Simulation summary

Calculations on YBC5 (Amm2) with r2SCAN yield a net moment of 0.00 μB/formula unit. Calculations on SbCO2I3 (R32) with r2SCAN+D4 yield a net moment of 0.00 μB/formula unit. Calculations on ErCuO3 (R-3c) with PBEsol (remark: not the ground state) yield a magnetic moment of 2.99 μB/formula unit. Calculations on Na2Cu5Si4O14 (P-1) with r2SCAN yield a total spin moment of 0.00 μB per formula unit.